Crystal, Space group, Theory, Result
monoclinic InSbS4, "P2/m, #10", HSE06+D3, volume of the conventional unit cell (Z = 1) 140.1 Å³
tetragonal Ba2TiPbO6, "P4/mmm, #123", MACE-MPA-0 (machine-learned potential), cell volume V 147.5 Å³; number of formula units Z 1
tetragonal Ca8Cd3Ag, "P422, #89", r²SCAN, conventional cell volume 397.9 Å³; number of formula units Z 1; volume per atom 33.15 Å³
trigonal Sc3As2S, "P-3m1, #164", PET-MAD-S 1.6 (machine-learned potential), cell volume V (6 atoms) 117.5 Å³
orthorhombic Ti2VSiP5, "P2_12_12_1, #19", r2SCAN+rVV10, unit cell volume 493.6 Å³; number of atoms in the cell 36
monoclinic La2Cu2In3, "C2/m, #12", r²SCAN, cell volume V 332.4 Å³; number of formula units Z 2; volume per atom 23.74 Å³
orthorhombic AgSbS2, "Fdd2, #43", r²SCAN, unit cell volume 709.4 Å³; number of formula units Z 8; volume per atom 22.17 Å³
tetragonal Ga2AlP2As, "I-4m2, #119", GGA-PBE, unit cell volume (Z = 2) 264.2 Å³; volume per atom 22.02 Å³
rhombohedral ZnIn2S4, -, LDA, "unit cell volume (hexagonal axes, Z = 3) 454.7 Å³"
rhombohedral Mn4Co3Al, "R3m, #160", r²SCAN, cell volume (hexagonal axes) 291.1 Å³; number of atoms in the cell 24; volume per atom 12.13 Å³
tetragonal SnGe9, "I-4m2, #119", GGA-PBEsol, unit cell volume 478.6 Å³; number of formula units Z 2; volume per atom 23.93 Å³
tetragonal ScZnAlC2, "P-4m2, #115", GGA-PBEsol, cell volume 65.94 Å³; number of atoms in the cell 5
rhombohedral MnS2, "R-3m, #166", r2SCAN+rVV10, unit cell volume (hexagonal axes) 166.3 Å³; number of atoms in the cell 9
orthorhombic Y2Te3, "Fddd, #70", HSE, unit cell volume 2813 Å³; number of atoms in the cell 80; volume per atom 35.16 Å³
LiSCN, Cmcm, r2SCAN+rVV10, volume of the conventional unit cell 269.0 Å³; number of atoms in the cell 16
VTiO4, Cmmm, BLYP, unit-cell volume (Z = 2) 127.9 Å³
orthorhombic LuNi, "Pnma, #62", RPBE, unit cell volume (8 atoms) 156.6 Å³
triclinic C14H12N2S4, "P-1, #2", r2SCAN+D4, conventional cell volume (Z = 1) 352.0 Å³; volume per atom 11.00 Å³
rhombohedral Bi2Te2S, "R-3m, #166", PBE+D3(BJ), unit-cell volume (hexagonal axes) 456.9 Å³; number of formula units Z 3
triclinic Zn2SnSiBiAs3, "P1, #1", LDA, unit-cell volume (Z = 1) 195.3 Å³; volume per atom 24.41 Å³
Ba2CaScTi2O9, P-3m1, r²SCAN, conventional cell volume 193.6 Å³; number of atoms in the cell 15
rhombohedral Cs4PbCl6, "R-3c, #167", r2SCAN+rVV10, "cell volume V (hexagonal axes, 66 atoms) 2440 Å³; volume per atom 36.97 Å³"
Mn3FeSn2F12, C2, GGA-PBEsol, cell volume 530.7 Å³; number of atoms in the cell 36
rhombohedral SiC, "R3m, #160", GGA-PBEsol, unit cell volume (hexagonal axes) 251.7 Å³; number of atoms in the cell 24; volume per atom 10.49 Å³
hexagonal Cu5NiSc6O13, "P-6m2, #187", r2SCAN+U, unit-cell volume (Z = 1) 310.2 Å³
rhombohedral GaAsBr, "R-3m, #166", r2SCAN+rVV10, "volume of the unit cell (hexagonal axes, Z = 6) 489.8 Å³; volume per atom 27.21 Å³"
Mg3Cu3Ag2, C222, LDA, unit cell volume 235.1 Å³; number of formula units Z 2; volume per atom 14.69 Å³
tetragonal Ir3Rh5, "P4/mmm, #123", MACE-MPA-0 (machine-learned potential), unit cell volume (8 atoms) 113.8 Å³
ScAl, Fd-3m, GGA-PBEsol, cell volume 303.4 Å³; number of formula units Z 8
Pb3ZrNb2O9, P4/mmm, SevenNet-l3i5 (machine-learned potential), cell volume V 214.5 Å³; number of formula units Z 1; volume per atom 14.30 Å³
alpha-Na2B4O7, -, "PET-OMATPES (a learned potential that was trained on r2SCAN), at its own relaxed structure and not DFT's", cell volume V 579.3 Å³; number of formula units Z 4
rhombohedral Li5H4F, "R-3m, #166", GGA-PBEsol, "conventional cell volume (hexagonal axes, Z = 3) 238.7 Å³"